First-principles data

Calculations on C2/c Ta2O5(111) on R-3m BaGeF6(10-10) with r2SCAN+rVV10 with HSE06 band edges yield a VBO (Ta2O5 − BaGeF6) of 3.07 eV and a CBO (Ta2O5 − BaGeF6) of -0.798 eV.

Calculations on tin selenide (SnSe) (space group I4/m, tetragonal) with DFT-r2SCAN yield an E_g (r2SCAN, no SOC) of 1.05 eV. When SnSe (Pnma) is measured, the band gap is 0.9 eV (approximate).

Calculations on MgZn2-type ThTc2 with DFT-r2SCAN yield an average self-force constant of Th of 128 N/m and an average self-force constant of Tc of 142 N/m.

With r2SCAN+U, we obtain for ZnV3O8 (space group P21/m, monoclinic) a net magnetic moment μ of 0.08 μ_B/atom.

Calculations on YCo3Ni2 (space group P6/mmm) with DFT-r2SCAN yield a partial DOS of Y 4d states at E_F per eV and Y atom of 0.42, a partial DOS of Co 3d states at E_F per eV and Co atom of 1.06 and a partial DOS of Ni 3d states at E_F per eV and Ni atom of 0.62.

With DFT-r2SCAN, we obtain for Ce2NiGa10 (space group I4/mmm) a maximum sphere-projected spin moment of 1.01 μB.

Calculations on Ba8Bi4O17 (space group Cm) with DFT-r2SCAN yield a ΔE_hull of 10 meV/atom, a cohesive energy of 4.72 eV per atom, a density ρ of 7.01 g/cc and a formation energy with SOC of -2.119 eV per atom.

Calculations on Pd2Au2Zn (space group C2/m, monoclinic) with DFT-r2SCAN yield an electronic density of states at the Fermi level N(E_F) of 0.30 per eV per atom.

Calculations on V6NiIr (space group Pm-3, cubic) with DFT-r2SCAN yield a L* (CIELAB colour) of 85, an a* (CIELAB colour) of 1, a b* of 4 and a C*_ab of 4.

With r2SCAN+U+rVV10, we obtain for V2O3F3 (space group Cm, monoclinic) an average electron effective mass of 1.90 m_e.

With DFT-r2SCAN, we obtain for In2S3 (space group R-3) a shortest In–S bond length of 2.58 Å.

With r2SCAN+rVV10 with HSE06 band edges, we obtain for the point defect Mg(Al) in Ag2Al2TeSe3 (space group C2, monoclinic) (growth conditions most conducive to defect formation) a formation energy (charge 0, Fermi level at VBM) of 1.54 eV and a formation energy (charge -1, Fermi level at VBM) of 1.68 eV.

Calculations on the (11-20) surface of InBiSe2 (space group R3m, rhombohedral) (film thickness 6.3 Å) with HSEsol yield a computed band gap of 1.13 eV.

With DFT-r2SCAN, we obtain for CaBr4 (space group C2/m, monoclinic) a net magnetic moment μ of 0.00 μ_B/atom.

Calculations on Sc4AlN3 (space group P63/mmc, hexagonal) with DFT-r2SCAN yield a C_abs/V of a small sphere in water (400–700 nm) of 21 μm²/μm³ and a C_abs/V of a small sphere in water (700–1350 nm) of 10 μm²/μm³.

Calculations on ScMg5Pt6 (space group Cmmm) with DFT-r2SCAN yield an ε_2 at 3 eV excluding the intraband (Drude) term of 9.7 and an ε_2 at 5 eV excluding the intraband (Drude) term of 6.3.